Formula & Space group & Theory & Remark & Result \\
\hline
cubic LAO & Pm-3m & SevenNet-l3i5 (machine-learned potential) & - & unit cell volume (5 atoms) 55.35 Å³ \\
CsNiS$_{2}$ & Immm & r2SCAN+rVV10 & - & unit cell volume 436.2 Å³; number of formula units Z 4; volume per atom 27.26 Å³ \\
Ga$_{2}$Al$_{2}$NSb$_{3}$ & P-4m2 & PET-OMAD-S (machine-learned potential) & - & unit cell volume 187.4 Å³; number of formula units Z 1; volume per atom 23.42 Å³ \\
K$_{2}$Na$_{3}$La$_{3}$O$_{7}$ & P3m1 & r2SCAN & - & unit cell volume 268.1 Å³; number of atoms in the cell 15 \\
MnCs$_2$H$_3$F$_3$ & Fmm2 & PBEsol & - & unit cell volume (36 atoms) 680.9 Å³; volume per atom 18.91 Å³ \\
Sb$_{2}$AlNAs$_{2}$ & P-3m1 & OFR2 & - & unit cell volume (6 atoms) 112.6 Å³; volume per atom 18.77 Å³ \\
holmium manganite (HoMnO$_{3}$) & P6$_{3}$cm & SCAN & - & unit cell volume (Z = 6) 362.1 Å³ \\
ordered Hf$_{0.5}$Zr$_{0.5}$O$_{2}$ & I4$_{1}$/a & PBEsol & - & unit cell volume 264.5 Å³; number of atoms in the cell 24; volume per atom 11.02 Å³ \\
MnInAl$_{2}$ & P4/nmm & r2SCAN & - & unit cell volume (Z = 18) 1259 Å³ \\
ZrPd$_{6}$Zn & P4/mmm & r2SCAN & - & unit cell volume (Z = 1) 122.3 Å³ \\
CoSi & P63/mmc & GFN1-xTB (tight binding) & - & unit cell volume (4 atoms) 51.67 Å³ \\
Ta$_{3}$Fe$_{2}$Au & P4/mmm & HSE06 & doubtful: a missing or small moment may come from starting with too little spin, or none & unit cell volume 90.69 Å³; number of formula units Z 1; volume per atom 15.12 Å³ \\
Ac$_{2}$Al$_{2}$I & R-3m & r2SCAN+rVV10 & - & unit cell volume (hexagonal axes) 480.7 Å³; number of atoms in the cell 15 \\
HfZr$_{5}$N$_{6}$ & P4/mmm & HSE03+SOC & - & unit cell volume (12 atoms) 142.0 Å³ \\
ScY$_{2}$AlO$_{6}$ & P-6m2 & PBE & - & unit cell volume 128.9 Å³; number of atoms in the cell 10 \\
Ag$_{4}$Cu$_{5}$O$_{10}$ & P-1 & r2SCAN & - & unit cell volume 231.8 Å³; number of formula units Z 1; volume per atom 12.20 Å³ \\
KTlCN$_{2}$ & Cm & r2SCAN & - & unit cell volume (10 atoms) 187.9 Å³ \\
Sr$_{5}$SeS$_{3}$Te & Cm & PET-MAD-S 1.6 (machine-learned potential) & - & unit cell volume 602.8 Å³; number of formula units Z 2 \\
Cd$_{7}$Se$_{6}$Cl$_{2}$ & Pm & r2SCAN+rVV10 & - & unit cell volume (Z = 1) 433.2 Å³; volume per atom 28.88 Å³ \\
Cs3Cr2Cl9 & R3m & r2SCAN+U & - & unit cell volume (hexagonal axes) 1238 Å³; number of formula units Z 3 \\
ZrNb$_{2}$IrSi$_{4}$ & Pm & PBEsol & - & unit cell volume 121.8 Å³; number of atoms in the cell 8 \\
technetium trichloride (TcCl$_{3}$) & C2/m & r2SCAN+rVV10 & - & unit cell volume 341.0 Å³; number of formula units Z 4 \\
Y4ScP5 & I4/m & PET-OMat-S (machine-learned potential) & - & unit cell volume 440.8 Å³; number of atoms in the cell 20 \\
LuCu$_{2}$Se$_{2}$I & R3m & HSE06 & - & unit cell volume (hexagonal axes, 18 atoms) 439.6 Å³ \\
TaMn$_{2}$Pd$_{8}$ & C2/m & r2SCAN & - & unit cell volume 330.7 Å³; number of formula units Z 2; volume per atom 15.03 Å³ \\
Pt2NiAg3 & C2/m & PBEsol & - & unit cell volume 178.9 Å³; number of formula units Z 2 \\
CoAgCu & P3m1 & PBEsol & - & unit cell volume 38.91 Å³; number of atoms in the cell 3; volume per atom 12.97 Å³ \\
disilicon carbide (Si$_{2}$C) & Imm2 & PBE & - & unit cell volume (12 atoms) 157.6 Å³ \\
SrTe & P63/mmc & OFR2 & - & unit cell volume (Z = 2) 146.9 Å³; volume per atom 36.73 Å³ \\
Cu$_{2}$InAlO$_{4}$ & C2/m & r2SCAN & - & unit cell volume (16 atoms) 189.1 Å³; volume per atom 11.82 Å³ \\
Mg$_{2}$Au$_{3}$Ag$_{4}$ & C2/m & EAM (force field) & - & unit cell volume (Z = 2) 319.5 Å³ \\
YHf$_{7}$S$_{12}$ & C2/m & r2SCAN & - & unit cell volume (Z = 2) 826.0 Å³ \\